We ran DFT-r2SCAN on monoclinic Al3Nb2Sc4C3 (C2/c, #15) and found that its Bader volume averaged over Sc sites is 10.9 Å^3, its Bader volume averaged over Nb sites is 15.3 Å^3, its Bader volume averaged over Al sites is 26.0 Å^3 and its Bader volume averaged over C sites is 14.7 Å^3.
When rhombohedral ScLi2KCl6 (R3, #146) is calculated with DFT-r2SCAN, the Bader volume averaged over K sites is 20.5 Å^3, the Bader volume averaged over Li sites is 3.9 Å^3, the Bader volume averaged over Sc sites is 9.8 Å^3 and the Bader volume averaged over Cl sites is 32.9 Å^3.
We ran r²SCAN+rVV10 on orthorhombic ScCuCaTe3 (Pnma, #62) and found that its Bader volume averaged over Ca sites is 14.8 Å^3, its Bader volume averaged over Cu sites is 15.0 Å^3, its Bader volume averaged over Sc sites is 11.6 Å^3 and its Bader volume averaged over Te sites is 39.6 Å^3.
When Nb2Mn3Si (P63/mmc) is calculated with DFT-r2SCAN, the Bader volume averaged over Nb sites is 14.7 Å^3, the Bader volume averaged over Mn sites is 12.4 Å^3 and the Bader volume averaged over Si sites is 15.2 Å^3.
When YZn (Pnma) is calculated with DFT-r2SCAN, the Bader volume averaged over Y sites is 18.8 Å^3 and the Bader volume averaged over Zn sites is 27.9 Å^3.
When cubic AgNi6La12 (Im-3, #204) is calculated with DFT-r2SCAN, the Bader volume averaged over La sites is 28.5 Å^3, the Bader volume averaged over Ni sites is 22.5 Å^3 and the Bader volume averaged over Ag sites is 40.2 Å^3.
We ran DFT-r2SCAN on TiNi14Al (P4/mmm) and found that its Bader volume averaged over Ti sites is 8.7 Å^3, its Bader volume averaged over Ni sites is 11.5 Å^3 and its Bader volume averaged over Al sites is 4.9 Å^3.
We ran r²SCAN+rVV10 on orthorhombic Cs3Ge2Br3Cl4 (Imm2, #44) and found that its Bader volume averaged over Cs sites is 39.3 Å^3, its Bader volume averaged over Ge sites is 16.6 Å^3, its Bader volume averaged over Br sites is 36.1 Å^3 and its Bader volume averaged over Cl sites is 34.4 Å^3.
When tetragonal PuBrF (P4/nmm, #129) is calculated with r²SCAN+U, the Bader volume averaged over Pu sites is 21.9 Å^3, the Bader volume averaged over Br sites is 30.6 Å^3 and the Bader volume averaged over F sites is 12.5 Å^3.
We ran r²SCAN+rVV10 on monoclinic Np2AcTl3Te6 (C2/m, #12) and found that its Bader volume averaged over Tl sites is 32.9 Å^3, its Bader volume averaged over Ac sites is 27.4 Å^3, its Bader volume averaged over Np sites is 24.3 Å^3 and its Bader volume averaged over Te sites is 45.1 Å^3.
We ran r²SCAN+rVV10 on Cs2Si2Se5 (C2/c) and found that its Bader volume averaged over Cs sites is 39.5 Å^3, its Bader volume averaged over Si sites is 8.3 Å^3 and its Bader volume averaged over Se sites is 41.5 Å^3.
We ran DFT-r2SCAN on monoclinic Zn11CoSc (C2/m, #12) and found that its Bader volume averaged over Sc sites is 12.3 Å^3, its Bader volume averaged over Co sites is 13.4 Å^3 and its Bader volume averaged over Zn sites is 14.6 Å^3.
We ran r²SCAN+rVV10 on orthorhombic C6H4N4S (Pbcn, #60) and found that its Bader volume averaged over C sites is 9.3 Å^3, its Bader volume averaged over H sites is 2.8 Å^3, its Bader volume averaged over N sites is 18.2 Å^3 and its Bader volume averaged over S sites is 24.0 Å^3.
We ran r²SCAN+rVV10 on monoclinic ZrRb3S3 (C2/m, #12) and found that its Bader volume averaged over Rb sites is 30.2 Å^3, its Bader volume averaged over Zr sites is 18.7 Å^3 and its Bader volume averaged over S sites is 40.7 Å^3.
When BaHoCo4O7 (Cmc21) is calculated with r²SCAN+U, the Bader volume averaged over Ba sites is 24.7 Å^3, the Bader volume averaged over Ho sites is 13.0 Å^3, the Bader volume averaged over Co sites is 10.6 Å^3 and the Bader volume averaged over O sites is 13.9 Å^3.
When LiDyGe (P-62m) is calculated with DFT-r2SCAN, the Bader volume averaged over Li sites is 3.6 Å^3, the Bader volume averaged over Dy sites is 19.1 Å^3 and the Bader volume averaged over Ge sites is 38.0 Å^3.
When trigonal TiGeMoO6 (P-31c, #163) is calculated with r²SCAN+U, the Bader volume averaged over Ti sites is 6.7 Å^3, the Bader volume averaged over Ge sites is 6.0 Å^3, the Bader volume averaged over Mo sites is 10.7 Å^3 and the Bader volume averaged over O sites is 11.6 Å^3.
We ran DFT-r2SCAN on CaNi12B6 (R-3m) and found that its Bader volume averaged over Ca sites is 12.8 Å^3, its Bader volume averaged over Ni sites is 10.7 Å^3 and its Bader volume averaged over B sites is 8.0 Å^3.
When orthorhombic In3Au2AgY2Ba (Amm2, #38) is calculated with DFT-r2SCAN, the Bader volume averaged over Ba sites is 24.8 Å^3, the Bader volume averaged over Y sites is 17.1 Å^3, the Bader volume averaged over Ag sites is 23.5 Å^3, the Bader volume averaged over Au sites is 31.1 Å^3 and the Bader volume averaged over In sites is 26.5 Å^3.
We ran r²SCAN+rVV10 on orthorhombic AlSbO3 (P212121, #19) and found that its Bader volume averaged over Al sites is 3.6 Å^3, its Bader volume averaged over Sb sites is 21.3 Å^3 and its Bader volume averaged over O sites is 16.9 Å^3.
We ran DFT-r2SCAN on monoclinic InPd2Eu2 (C2/c, #15) and found that its Bader volume averaged over Eu sites is 21.4 Å^3, its Bader volume averaged over Pd sites is 25.5 Å^3 and its Bader volume averaged over In sites is 27.0 Å^3.
When triclinic CuNpO8Te2 (P-1, #2) is calculated with r²SCAN+U+rVV10, the Bader volume averaged over Cu sites is 12.3 Å^3, the Bader volume averaged over Np sites is 14.2 Å^3, the Bader volume averaged over Te sites is 17.3 Å^3 and the Bader volume averaged over O sites is 14.5 Å^3.
When orthorhombic Sc2SeS2 (Immm, #71) is calculated with DFT-r2SCAN, the Bader volume averaged over Sc sites is 10.3 Å^3, the Bader volume averaged over Se sites is 35.8 Å^3 and the Bader volume averaged over S sites is 28.9 Å^3.
When MgSb2Se4 (C2/m) is calculated with r²SCAN+rVV10, the Bader volume averaged over Mg sites is 6.3 Å^3, the Bader volume averaged over Sb sites is 22.2 Å^3 and the Bader volume averaged over Se sites is 32.7 Å^3.